With r2SCAN, we obtain for Ca2Au15In2 (space group R-3m) a calcium 3d density of states at the Fermi energy per eV per calcium atom of 0.28, a gold 5d density of states at the Fermi energy per eV per gold atom of 0.11, an indium 5s density of states at the Fermi energy per eV per indium atom of 0.065 and an indium 5p density of states at the Fermi energy per eV per indium atom of 0.87.

Calculations on WNi5Pt6 (space group Immm) with r²SCAN with spin–orbit coupling yield a W orbital moment for magnetization along the c axis of 0.004 Bohr magnetons.

With r²SCAN shifted to the HSE06 gap, we obtain for Tm6SeO12 (space group R-3) (remark: 4f levels left out) an optical absorption edge at 1 μm⁻¹ (direct transitions only) of 4.00 eV, a theoretical E_onset − E_g of 0.15 eV, an optical absorption edge at 10 μm⁻¹ (direct transitions only) of 5.66 eV, a direct absorption coefficient at 589 nm of 0.00 per μm and a η_max of an ideal 0.5 μm thick solar cell (direct transitions only) of 0.0 %.

Calculations on NaCdSb (space group Pnma) with HSE06 with spin–orbit coupling yield a σ/τ at zero doping and T = 300 K of 0.00028 ×10¹⁸ per Ω m s, a σ/τ at zero doping and T = 600 K of 0.061 ×10¹⁸ per Ω m s and a σ/τ at zero doping and T = 900 K of 0.49 ×10¹⁸ per Ω m s.

Calculations on BaAu2GeSe4 (space group I222) (at 300 K) with r²SCAN+rVV10 yield a cubic anharmonic force as a percentage of the harmonic force at classical thermal displacements of 22, a percentage share of four-phonon interactions in the scattering of heat-conducting phonons of 15 and a percentage of lattice thermal conductivity from wave-like tunnelling of 8.

With r2SCAN, we obtain for Li2PtAu5 (space group I4/mmm) a Drude plasma frequency of 6.05 eV, a root mean square (RMS) electron velocity on the Fermi surface of 9.96 ×10⁵ m/s, a bulk resistivity × electron mean free path of 14.4 ×10⁻¹⁶ Ω m², an ω_p,min of 6.01 eV, a maximum plasma frequency of 6.12 eV and a resistivity × MFP along the best axis of 14.4 ×10⁻¹⁶ Ω m².

With r2SCAN, we obtain for Rh2CuSi (space group P4/mmm) an ε_2^inter(0.5 eV) of 28, an ε_2^inter(0.75 eV) of 23, an ε_2^inter(1 eV) of 23, an ε_2^inter(1.25 eV) of 25, an ε_2^inter(1.5 eV) of 22 and an ε_2^inter(2 eV) of 18.

Calculations on SrP7 (10-1) (space group P2_1/c) (top layer Sr, then P, from the bulk band edges) with HSE06 yield a surface ionization energy of 4.4 eV.

Calculations on CaMg5Se6 (space group C2/m) with r2SCAN yield a ⟨ħω_LO⟩ of 36 meV.

Calculations on LuTaO4 (space group P2/c) (+2.4% uniaxial strain along [010]) with PBEsol yield a lowest q = 0 optical phonon frequency ν_opt (minus sign if imaginary) of 76.00 cm-1.

With r²SCAN with spin–orbit coupling, we obtain for TiMnRuGa (space group F-43m) a Ti orbital moment for magnetization along [1 −1 1] of -0.010 Bohr magnetons and a Ru orbital moment for magnetization along [110] of 0.003 Bohr magnetons.

Calculations on ScTi2 (space group Cmcm) with r2SCAN yield a slope of ln(magnetic moment) vs. ln(volume) of 3.34 and a modulus of hydrostatic compression of 81.6 GPa.